First-principles data

When rhombohedral Ba2Mg(BO3)2 (space group R-3m, #166) is calculated with r²SCAN, the energy above hull (E_hull) is 0.0 meV per atom, the atomisation energy per atom is 6.22 eV atom⁻¹ and the calculated density is 5.05 g/cm³.

When triclinic C14H26CdN2O12 (space group P-1, #2) is calculated with r2SCAN+rVV10, the energy above hull (E_hull) is 116 meV per atom, the atomisation energy per atom is 4.50 eV atom⁻¹ and the calculated density is 1.79 g/cm³.